Calculated properties

When interstitial carbon (C_i) in Ni16Nb6Ge3As4 in R-3m, no. 166 is calculated with r²SCAN, the single-atom carbon binding energy in the host is 2.62 eV, the volume occupied by a single inserted C atom is 1.0 Å3 and the change in total magnetization of the cell upon insertion of one C atom is 0.00 Bohr magnetons.